Formula; Space group; Functional; Result
Sr5Pt2Sn; I4/mcm; r²SCAN; worst-axis resistivity scaling figure of merit ρ_0 × λ 47.0 ×10⁻¹⁶ Ω m²
Sc6TeSe2S3; C2/m; r²SCAN; worst-axis resistivity scaling figure of merit ρ_0 × λ 58.8 ×10⁻¹⁶ Ω m²
Cr3AlB4; Pmmm; r²SCAN; worst-axis resistivity scaling figure of merit ρ_0 × λ 545 ×10⁻¹⁶ Ω m²
La6ScAg5; Cmmm; r²SCAN; worst-axis resistivity scaling figure of merit ρ_0 × λ 28.7 ×10⁻¹⁶ Ω m²
VCrNiIr; Pmmm; r²SCAN; "worst-axis resistivity scaling figure of merit ρ_0 × λ 9.45 ×10⁻¹⁶ Ω m²; current spin polarisation P -14 %"
Sc3Mo2Ge4; Pnma; r²SCAN; worst-axis resistivity scaling figure of merit ρ_0 × λ 46.0 ×10⁻¹⁶ Ω m²
ScTeSe4; C2/m; r2SCAN+rVV10; worst-axis resistivity scaling figure of merit ρ_0 × λ 46.4 ×10⁻¹⁶ Ω m²
SrZnGaAl2; Imm2; r²SCAN; worst-axis resistivity scaling figure of merit ρ_0 × λ 38.2 ×10⁻¹⁶ Ω m²